triclinic Ag₆Ga₄Al₂Se₉S₃ (P1, triclinic)
functional: HSE06
remark: doubtful: it includes the strain energy of another functional's geometry
energy of mixing from Ag3Ga2AlSe6 and Ag3Ga2AlS6 in the I-4 structure: 4.025 meV/atom